DFT results

Sc4GeSe3 [I4/mmm] by r2SCAN, for the best-conducting or the mean polarisation (remark: above a zero of ε1 at 1.33 eV that is too damped to count) -> first plasmon energy E$_{p}$ (best-conducting or mean polarisation) 18.03 eV
Li$_{19}$Cu$_{2}$Zn$_{3}$Si$_{8}$ [P$\bar{4}$, No. 81] by r2SCAN, for the best-conducting or the mean polarisation -> first plasmon energy E$_{p}$ (best-conducting or mean polarisation) 1.84 eV